Simulation summary

YbTl (Pm-3m), (100) surface, ending in half a plane of Tl over Yb / r²SCAN / isotropic surface stress f (tensile positive) 0.4 N/m